First-principles data

Q: What does HSE give for the chromium tantalum niobium germanide CrTa4NbGe6 (#10)?
A: The near-Fermi-level density of states (DOS, window half-width ≈ 0.4 eV) is 0.421 states/eV per atom, the electron spin polarization in an energy window around EF is 6.19 % and the maximum site-projected spin moment is 3.450 μ_B.

Task: estimate the r2SCAN+U result for the strontium actinium vanadium oxide Sr3AcV2O8 (#5).
Answer: m*_DOS (electrons) 3.1 mₑ, CB effective density of states at 300 K 1.4e+20 per cm³, energy offset of the next same-spin conduction band 0.02 eV, mh* 2.4 mₑ, mh* (DOS) 3.2 mₑ and Nv at 300 K 1.4e+20 per cm³

Task: estimate the revTPSS result for SiH3Cl (#36).
Answer: electron effective mass 0.79 mₑ

Task: estimate the a learned potential, quasi-harmonic to first order, on a structure that the potential relaxed and DFT didn't result for BaMn2O9P2 (#5).
Answer: average linear thermal expansion coefficient at 300 K (machine-learning potential) 10.3 10⁻⁶/K, MLIP-predicted mean CLTE, 300 K to 1000 K 11.6 10⁻⁶/K, Grüneisen γ (300 K, ML potential) 1.07 and MLIP-predicted isochoric thermal pressure coefficient at 300 K 2.30 MPa/K

Task: estimate the r²SCAN result for intermetallic Zr2CrPd (#123).
Answer: Zr 4d orbital occupancy per atom 3.0, zirconium 4d band centre (filled states only, Fermi level at zero) -2.19 eV, Cr 3d orbital occupancy per atom 5.1, chromium 3d band centre (filled states only, Fermi level at zero) -1.89 eV, Pd 4d orbital occupancy per atom 9.2 and palladium 4d band centre (filled states only, Fermi level at zero) -3.84 eV

Q: What does HSE12s give for a (101)-oriented intermetallic Sc2HfIn3 surface (#123) (12.2 Å film)?
A: The work function φ is 3.7 eV.

Task: estimate the r2SCAN+SOC result for electrons in MgIn2Se2S2 (R-3m).
Answer: 300 K Seebeck coefficient when doped to 1e+18 carriers per cubic centimeter -272 μV/K, 300 K Seebeck coefficient when doped to 1e+19 carriers per cubic centimeter -106 μV/K and 300 K Seebeck coefficient when doped to 1e+20 carriers per cubic centimeter -29 μV/K

Q: What does r2SCAN+rVV10 give for the calcium antimonide Ca5Sb3 (#193)?
A: The absorptance averaged over the solar spectrum in the opaque limit is 64 %, the luminous transmittance of a 10 nm thick film is 35 %, the width of the hyperbolic region is 0.00 eV and the absorptive part ε2 of the interband dielectric function averaged from 800 to 2500 nm is 2.8.

Q: What does r2SCAN+rVV10 give for La6GeSb2Se3 (#12)?
A: The volume-specific absorption cross-section σ_abs/V of a small sphere in H₂O (400–700 nm) is 12 μm²/μm³ and the volume-specific absorption cross-section σ_abs/V of a small sphere in H₂O (700–1350 nm) is 9.0 μm²/μm³.

Task: estimate the r2SCAN+U result for AgCrO2F2 (P21/m) (at 300 K).
Answer: v_median of heat carriers along the axis of smallest κ 1.4 km/s and median lifetime of phonons carrying heat along the worst-conducting direction 3.5 ps

Q: What does r²SCAN give for intermetallic VFe4Sn (#216)?
A: The electric field gradient Vzz at V is 0.00 ×10²¹ V/m², the electric field gradient Vzz at Fe is -11.7 ×10²¹ V/m², the electric field gradient asymmetry η at the iron nucleus is 0.00 and the electric field gradient Vzz at Sn is 0.00 ×10²¹ V/m².

Task: estimate the r2SCAN+rVV10 result for C7H14AgF3O3S4Si (#4).
Answer: electric field gradient Vzz at Ag -12.8 ×10²¹ V/m², electric field gradient asymmetry η at the silver nucleus 0.49, electric field gradient Vzz at Si 3.72 ×10²¹ V/m² and electric field gradient asymmetry η at the silicon nucleus 0.13

Task: estimate the r2SCAN+rVV10 result for Sn3TeSe8 (#166).
Answer: vibrational Helmholtz energy A_vib at 50 K 23 meV per atom, vibrational Helmholtz energy A_vib at 100 K 18 meV per atom, vibrational Helmholtz energy A_vib at 200 K -7 meV per atom, vibrational Helmholtz energy A_vib at 298 K -43 meV per atom, vibrational Helmholtz energy A_vib at 600 K -197 meV per atom and vibrational Helmholtz energy A_vib at 1000 K -461 meV per atom

Task: estimate the rVV10 result for a 2D sheet of VSe2H.
Answer: computed band gap 1.4 eV

Q: What does r2SCAN+rVV10 with HSE06 band edges give for N at the Se position in ordered ZrSe0.5S1.5 (#12) (in the growth that favours it most)?
A: The defect formation energy E^f for a mid-gap Fermi level is 1.10 eV.

Task: estimate the r2SCAN+rVV10 result for Rb2Tl2Te3 (C2/m).
Answer: electric field gradient Vzz at Rb 4.05 ×10²¹ V/m², electric field gradient asymmetry η at the rubidium nucleus 0.11, size of the Rb NMR quadrupolar coupling CQ 13.1 MHz, highest nuclear quadrupole resonance frequency of rubidium 6.55 MHz, electric field gradient Vzz at Tl -15.8 ×10²¹ V/m² and electric field gradient asymmetry η at the thallium nucleus 0.90

Task: estimate the r²SCAN result for amorphous Co0.65Nb0.2Hf0.1Si0.05 (remark: a learned potential made the glass).
Answer: volumetric mass density 9.60 g/cm3

Q: What does r²SCAN give for the yttrium cobalt silicide YCo9Si4 (#140)?
A: The width of the spectral range with hyperbolic behavior is 0.00 eV, the C* (CIE L*C*h) is 4, the CIE 1976 lightness (L*) is 77.8, the a* value is 3, the b* value is 3 and the plasma energy (minimum over polarisation directions) is 2.30 eV.

Task: estimate the r²SCAN result for K2PdH2F8 (P21/c).
Answer: electric field gradient Vzz at K -1.18 ×10²¹ V/m², electric field gradient asymmetry η at the potassium nucleus 0.37, size of the K NMR quadrupolar coupling CQ 1.72 MHz, highest nuclear quadrupole resonance frequency of potassium 0.880 MHz, electric field gradient Vzz at H 3.19 ×10²¹ V/m² and electric field gradient asymmetry η at the hydrogen nucleus 0.02

Task: estimate the r²SCAN result for the lanthanum aluminum germanide LaAl3Ge3 (#194).
Answer: computed band gap 0.0 eV

Task: estimate the r2SCAN-L result for rock-salt VN (Fm-3m) (at 4 GPa).
Answer: near-Fermi-level density of states (DOS, window half-width ≈ 0.2 eV) 0.849 states/eV per atom and average Fermi velocity 4.214 10⁵ m/s

Q: What does r²SCAN give for Cr2NpSi2C (#123)?
A: The reflectivity (450 nm) is 46 %, the reflectivity (550 nm) is 49 %, the reflectivity (633 nm) is 47 % and the reflectivity (650 nm) is 48 %.

Q: What does r²SCAN give for the (0001) surface of LuPtP (P-6m2)?
A: The surface energy σ is 1.7 J/m^2.

Task: estimate the r2SCAN+U result for the francium potassium cerium fluoride Fr2KCeF6 (#225).
Answer: nearest-neighbour bond length d(Ce–F) 2.29 Å, nearest-neighbour bond length d(K–F) 2.57 Å and nearest-neighbour bond length d(Fr–F) 3.44 Å

Task: estimate the r²SCAN result for Pt2NiGa (P4/mmm).
Answer: B0 224 GPa

Task: estimate the GGA-PBEsol result for BaSrYTaO6 (I-4) (remark: doubtful).
Answer: electron effective mass 0.87 mₑ

Q: What does HSE give for HgCs2Br3Cl (#71)?
A: The computed smallest direct band-gap energy Eg,dir is 3.08 eV, the computed electronic band gap Eg with SOC included is 2.02 eV and the computed smallest same-k valence-to-conduction gap with SOC is 2.94 eV.

Q: What does r2SCAN+rVV10 give for TeSe2 (P1)?
A: The valence-band separation Ev1 − Ev2 is 0.02 eV.

Task: estimate the r²SCAN result for intermetallic Sc2MnPd5 (#55).
Answer: free-carrier plasma frequency 2.74 eV, √⟨v_F²⟩ 3.33 ×10⁵ m/s, ρ·λ 28.5 ×10⁻¹⁶ Ω m², minimum plasma frequency 2.50 eV, highest plasma frequency ωp in any direction 2.93 eV and product of resistivity and electron mean free path along the most favourable axis 24.5 ×10⁻¹⁶ Ω m²

Q: What does r2SCAN+rVV10 with HSE06 band edges give for P-4m2 AlInP2(100) [zincblende (110)] on Fm-3m LaP(100)?
A: The band offset VBM(film) − VBM(substrate) is -0.519 eV and the band offset CBM(film) − CBM(substrate) is 1.59 eV.

Task: estimate the r²SCAN result for the hafnium iridium telluride Hf6IrTe2 (#189).
Answer: electronic DOS at the Fermi energy 0.51 per eV per atom

Q: What does r²SCAN give for NaHg2O2I (P6222)?
A: The in-plane (ab) hole effective mass is 0.89 mₑ and the c-axis hole effective mass is 29 mₑ.